Calculated properties

At the DFT-HSE06 level, Cd<sub>2</sub>OTe [I-42d, No. 122] shows a unit cell volume of 381.0 Å³ and a number of formula units Z of 4. At the r2SCAN+U level, Cl<sub>4</sub>H<sub>2</sub>Ni<sub>5</sub>O<sub>16</sub>Se<sub>6</sub> [C2/c, No. 15] shows a unit cell volume (Z = 4) of 2068 Å³. According to PET-OMat-S (machine-learned potential), B<sub>3</sub>InN<sub>4</sub> [Amm2, No. 38] has a unit cell volume of 160.7 Å³, a number of atoms in the cell of 16 and a volume per atom of 10.05 Å³. At the DFT-r2SCAN level, SiW [P-6m2, No. 187] shows a unit cell volume (2 atoms) of 29.72 Å³. According to DFT-PBEsol, WReO6 [P4/mmm] has a unit cell volume (Z = 1) of 108.7 Å³. At the DFT-PBEsol level, CdCsP [P6<sub>3</sub>/mmc, No. 194] shows a unit cell volume of 189.3 Å³ and a number of atoms in the cell of 6. According to DFT-PBE, ordered Sc<sub>0.25</sub>Ga<sub>0.75</sub>N [Pm-3m, No. 221] has a unit cell volume (8 atoms) of 82.70 Å³. According to r2SCAN+U, Cs<sub>2</sub>GeO<sub>4</sub>Zn [I-4, No. 82] has a unit cell volume (Z = 2) of 287.5 Å³. According to SCAN+rVV10, niobium dioxyfluoride [Cc, No. 9] has a unit cell volume (Z = 4) of 221.7 Å³ and a volume per atom of 13.86 Å³. According to BEEF-vdW, Mo<sub>4</sub>Ta [P-1, No. 2] has a unit cell volume of 81.52 Å³ and a number of atoms in the cell of 5. According to PET-OMat-S (machine-learned potential), PtCu3 [P4/mmm] has a unit cell volume (Z = 1) of 51.16 Å³. According to DFT-PBEsol, Mn3PtC [P-4m2] has a unit cell volume of 56.38 Å³, a number of atoms in the cell of 5 and a volume per atom of 11.28 Å³. According to DFT-PBEsol, Al<sub>5</sub>Cu<sub>2</sub>Ni<sub>2</sub>Ru [Amm2, No. 38] has a unit cell volume of 249.1 Å³ and a number of formula units Z of 2. According to DFT-PBEsol, ordered HfTa<sub>0.25</sub>Nb<sub>0.75</sub>Re [P2/m, No. 10] has a unit cell volume of 216.2 Å³, a number of atoms in the cell of 12 and a volume per atom of 18.01 Å³. At the r2SCAN+rVV10 level, Li<sub>5</sub>Rh<sub>2</sub> [P4/mbm, No. 127] shows a unit cell volume of 206.5 Å³ and a number of formula units Z of 2. At the PET-MAD-S 1.6 (machine-learned potential) level, In<sub>6</sub>Rh<sub>5</sub> [Immm, No. 71] shows a unit cell volume of 389.8 Å³ and a number of atoms in the cell of 22. According to DFT-r2SCAN, Rh<sub>3</sub>Sc [Pm-3m, No. 221] has a unit cell volume of 59.12 Å³ and a number of formula units Z of 1. At the DFT-r2SCAN level, CaCl<sub>4</sub>I<sub>2</sub>RbV [C2, No. 5] shows a unit cell volume (18 atoms) of 618.0 Å³. According to DFT-PBEsol, Ge<sub>4</sub>NiPd<sub>6</sub>PtSi<sub>4</sub> [Cm, No. 8] has a unit cell volume of 477.6 Å³, a number of formula units Z of 2 and a volume per atom of 14.93 Å³. According to DFT-PBE, CaGa<sub>2</sub>Zn<sub>2</sub> [P4/nmm, No. 129] has a unit cell volume (10 atoms) of 196.7 Å³. According to DFT-r2SCAN, rock-salt InN [Fm-3m] has a unit cell volume (8 atoms) of 100.9 Å³. At the r2SCAN+SOC level, Ag<sub>3</sub>AuCsRbSb<sub>2</sub> [Cm, No. 8] shows a unit cell volume of 601.8 Å³ and a number of atoms in the cell of 16. According to DFT-PBEsol, ordered W<sub>0.5</sub>Mo<sub>0.5</sub>N [P-6m2, No. 187] has a unit cell volume (4 atoms) of 40.00 Å³. At the DFT-PBEsol level, Ge<sub>11</sub>Sn<sub>3</sub> [Cm, No. 8] shows a unit cell volume of 706.6 Å³ and a number of formula units Z of 2.